orthorhombic ZrZn3 (space group #59); r²SCAN; unscreened intraband plasma energy 4.70 eV; minimum principal-axis bare plasma energy ħω_p,min 3.72 eV; lowest plasmon energy 14.37 eV; LSPR quality factor −ε′/ε″ (λ = 633 nm) 0.09; solar absorptance of an opaque sample 45 %; daylight transmittance of a 10 nm film 35 %